First-principles data

When monoclinic SrAg2SnF8 in P2/m, No. 10 is calculated with r²SCAN, the isochoric heat capacity (50 K) is 84 J/(mol K), the isochoric heat capacity (100 K) is 158 J/(mol K), the isochoric heat capacity (200 K) is 234 J/(mol K), the isochoric heat capacity (298 K) is 264 J/(mol K), the isochoric heat capacity (600 K) is 289 J/(mol K) and the isochoric heat capacity (1000 K) is 295 J/(mol K).
When Ba7SbSe5 in Cmcm is calculated with r²SCAN+rVV10, the energy above hull is 28 meV/atom, the cohesive energy is 4.53 eV/atom, the states at Fermi level is 0.13 per eV per atom, the unenhanced Sommerfeld coefficient is 4.0 mJ/(mol K²), the density is 4.90 g/cm³ and the formation energy with spin-orbit coupling is -2.073 eV/atom.
We ran r²SCAN on La2Pt4AuAl3 in P-4m2 and found that its energy above hull is 66 meV/atom, its cohesive energy is 5.56 eV/atom, its states at Fermi level is 0.41 per eV per atom, its unenhanced Sommerfeld coefficient is 9.7 mJ/(mol K²), its density is 11.25 g/cm³ and its formation energy with spin-orbit coupling is -1.069 eV/atom.
We ran PBEsol+DMFT on NiCu4 in I4/m and found that its electronic heat capacity coefficient γ is 6.535 mJ/(mol K²).
We ran r²SCAN on KReF8 in P4/nmm and found that its vibrational entropy (50 K) is 48 J/(mol K), its vibrational entropy (100 K) is 104 J/(mol K), its vibrational entropy (200 K) is 192 J/(mol K), its vibrational entropy (298 K) is 263 J/(mol K), its vibrational entropy (600 K) is 415 J/(mol K) and its vibrational entropy (1000 K) is 537 J/(mol K).
When orthorhombic TiIr in Cmcm, No. 63 (fixed VIr cell) is calculated with PBEsol+DMFT, the electronic heat capacity coefficient γ is 4.130 mJ/(mol K²).
We ran r²SCAN on tetragonal Pd12Sn3As in P4/mmm, No. 123 and found that its energy above hull is 48 meV/atom, its cohesive energy is 4.29 eV/atom, its states at Fermi level is 0.22 per eV per atom, its unenhanced Sommerfeld coefficient is 8.3 mJ/(mol K²), its density is 11.22 g/cm³ and its formation energy with spin-orbit coupling is -0.415 eV/atom.
When monoclinic InWO4 in P2_1/c, No. 14 is calculated with r²SCAN+U, the vibrational entropy (50 K) is 7.8 J/(mol K), the vibrational entropy (100 K) is 30.0 J/(mol K), the vibrational entropy (200 K) is 78.0 J/(mol K), the vibrational entropy (298 K) is 120.0 J/(mol K), the vibrational entropy (600 K) is 210.0 J/(mol K) and the vibrational entropy (1000 K) is 282.6 J/(mol K).
We ran r²SCAN on wurtzite CuH and found that its isochoric heat capacity (50 K) is 14.2 J/(mol K), its isochoric heat capacity (100 K) is 20.8 J/(mol K), its isochoric heat capacity (200 K) is 24.4 J/(mol K), its isochoric heat capacity (298 K) is 28.0 J/(mol K), its isochoric heat capacity (600 K) is 39.2 J/(mol K) and its isochoric heat capacity (1000 K) is 45.2 J/(mol K).
When CaPd2Ga5 in Immm is calculated with r²SCAN, the energy above hull is 49 meV/atom, the cohesive energy is 3.60 eV/atom, the states at Fermi level is 0.26 per eV per atom, the unenhanced Sommerfeld coefficient is 4.88 mJ/(mol K²) and the density is 6.93 g/cm³.
When tetragonal V5As4 in I4/m, No. 87 is calculated with r²SCAN, the energy above hull is 36 meV/atom, the cohesive energy is 4.47 eV/atom, the states at Fermi level is 0.49 per eV per atom, the unenhanced Sommerfeld coefficient is 10.35 mJ/(mol K²) and the density is 6.59 g/cm³.
We ran r²SCAN on orthorhombic Ag7Zn2In2 in Imm2, No. 44 and found that its energy above hull is 46 meV/atom, its cohesive energy is 2.54 eV/atom, its states at Fermi level is 0.24 per eV per atom, its unenhanced Sommerfeld coefficient is 6.4 mJ/(mol K²) and its density is 9.30 g/cm³.
When NiGa5 with Pb substituted for 4 of the 20 Ga atoms is calculated with r²SCAN (remark: it fails the test of stability), the volume change on forming from the elements is -3.81 %, the heat of formation is -0.0930 eV/atom and the energy above competing phases is 0.0851 eV/atom.
We ran r²SCAN on trigonal Cs3K2ScF9 in P-3m1, No. 164 and found that its energy above hull is 61 meV/atom, its cohesive energy is 4.18 eV/atom, its states at Fermi level is 0.43 per eV per atom, its unenhanced Sommerfeld coefficient is 15.3 mJ/(mol K²) and its density is 3.71 g/cm³.
When rhombohedral La8Ir3Te4S in R-3m, No. 166 is calculated with r²SCAN+rVV10, the energy above hull is 18 meV/atom, the cohesive energy is 5.87 eV/atom, the states at Fermi level is 0.75 per eV per atom, the unenhanced Sommerfeld coefficient is 28.2 mJ/(mol K²), the density is 7.67 g/cm³ and the formation energy with spin-orbit coupling is -1.492 eV/atom.
We ran r²SCAN on Sc2Al3Si2 in C2/m and found that its energy above hull is 0.0 meV/atom, its cohesive energy is 4.56 eV/atom, its states at Fermi level is 0.28 per eV per atom, its unenhanced Sommerfeld coefficient is 4.69 mJ/(mol K²) and its density is 3.18 g/cm³.
When tetragonal Sr2Ti2As2OF2 in I4/mmm, No. 139 is calculated with PBEsol+DMFT, the electronic heat capacity coefficient γ is 11.421 mJ/(mol K²).
When tetragonal Sc4Mg3Ag in P4/mmm, No. 123 is calculated with r²SCAN, the energy above hull is 5 meV/atom, the cohesive energy is 3.11 eV/atom, the states at Fermi level is 0.75 per eV per atom, the unenhanced Sommerfeld coefficient is 14.08 mJ/(mol K²) and the density is 3.35 g/cm³.
We ran r²SCAN on rhombohedral Sr2InRh3O8 in R3m, No. 160 and found that its vibrational entropy (50 K) is 25 J/(mol K), its vibrational entropy (100 K) is 78 J/(mol K), its vibrational entropy (200 K) is 189 J/(mol K), its vibrational entropy (298 K) is 287 J/(mol K), its vibrational entropy (600 K) is 500 J/(mol K) and its vibrational entropy (1000 K) is 671 J/(mol K).
We ran r²SCAN on orthorhombic BaHf2CuP4 in Cmcm, No. 63 and found that its energy above hull is 52 meV/atom, its cohesive energy is 5.09 eV/atom, its states at Fermi level is 0.31 per eV per atom, its unenhanced Sommerfeld coefficient is 5.84 mJ/(mol K²), its density is 6.79 g/cm³ and its formation energy with spin-orbit coupling is -1.063 eV/atom.
We ran PBEsol+DMFT on tetragonal RuCu4Ni4 in I4/mmm, No. 139 and found that its electronic heat capacity coefficient γ is 80.514 mJ/(mol K²).
When NaCl-type MnTe is calculated with r²SCAN+rVV10, the isochoric heat capacity (50 K) is 25.4 J/(mol K), the isochoric heat capacity (100 K) is 40.8 J/(mol K), the isochoric heat capacity (200 K) is 47.4 J/(mol K), the isochoric heat capacity (298 K) is 48.8 J/(mol K), the isochoric heat capacity (600 K) is 49.6 J/(mol K) and the isochoric heat capacity (1000 K) is 49.8 J/(mol K). As measured, MnTe (P63/mmc) has a heat capacity of 17.49 cal/(mol K) (298 K).
We ran r²SCAN on rhombohedral ordered Mg0.5Cd0.5O in R-3m, No. 166 and found that its lowest optical phonon at the zone centre (negative if imaginary) is 161.7 cm⁻¹, its mean linear thermal expansion coefficient at 300 K is 11.22 10⁻⁶/K, its thermal expansion coefficient across the c axis at 300 K is 11.84 10⁻⁶/K, its thermal expansion coefficient along the c axis at 300 K is 9.965 10⁻⁶/K, its mean Grüneisen parameter at 300 K is 1.718 and its heat capacity at constant pressure at 300 K is 41.86 J/(mol K).
When alpha-MgSO4 is calculated with r²SCAN, the vibrational entropy (50 K) is 3.0 J/(mol K), the vibrational entropy (100 K) is 17.4 J/(mol K), the vibrational entropy (200 K) is 54.0 J/(mol K), the vibrational entropy (298 K) is 87.0 J/(mol K), the vibrational entropy (600 K) is 165.6 J/(mol K) and the vibrational entropy (1000 K) is 234.0 J/(mol K). Measurements on MgSO4 (orthorhombic) find a standard entropy of 91.6 J/(mol K) (298 K).
When monoclinic In6S7 in P2_1/m, No. 11 is calculated with r²SCAN, the isochoric heat capacity (50 K) is 109 J/(mol K), the isochoric heat capacity (100 K) is 204 J/(mol K), the isochoric heat capacity (200 K) is 281 J/(mol K), the isochoric heat capacity (298 K) is 303 J/(mol K), the isochoric heat capacity (600 K) is 318 J/(mol K) and the isochoric heat capacity (1000 K) is 322 J/(mol K).
We ran PBEsol+DMFT on rhombohedral Mg2Ti3GaO8 in R-3m, No. 166 (fixed Mg2Al3GaO8 cell) and found that its electronic heat capacity coefficient γ is 26.24 mJ/(mol K²).
When the orthorhombic Pd4Ag(001) surface in Immm, No. 71 (film thickness 6.9 Å) is calculated with PBEsol+DMFT, the electronic heat capacity coefficient γ is 25.740 mJ/(mol K²).
We ran r²SCAN on Ta2TiC3 in I4/mmm and found that its lowest optical phonon at the zone centre (negative if imaginary) is 140.7 cm⁻¹, its mean linear thermal expansion coefficient at 300 K is 5.539 10⁻⁶/K, its mean Grüneisen parameter at 300 K is 1.862, its heat capacity at constant pressure at 300 K is 110.46 J/(mol K) and its entropy at 298.15 K is 112.20 J/(mol K).
We ran r²SCAN on triclinic Ge12Si17P3 in P1, No. 1 and found that its energy above hull is 81 meV/atom, its cohesive energy is 4.21 eV/atom, its states at Fermi level is 0.18 per eV per atom, its unenhanced Sommerfeld coefficient is 14.1 mJ/(mol K²) and its density is 3.58 g/cm³.
We ran r²SCAN on Sr5Zn2Al in I4/mcm and found that its energy above hull is 12 meV/atom, its cohesive energy is 2.09 eV/atom, its states at Fermi level is 0.59 per eV per atom, its unenhanced Sommerfeld coefficient is 11.12 mJ/(mol K²) and its density is 3.40 g/cm³.
When trigonal TiVAs2 in P-3m1, No. 164 is calculated with r²SCAN, the energy above hull is 6 meV/atom, the cohesive energy is 4.63 eV/atom, the states at Fermi level is 0.53 per eV per atom, the unenhanced Sommerfeld coefficient is 5.00 mJ/(mol K²) and the density is 5.98 g/cm³.
When orthorhombic Sr2NiAuAl4 in Amm2, No. 38 is calculated with PBEsol+DMFT, the electronic heat capacity coefficient γ is 9.496 mJ/(mol K²).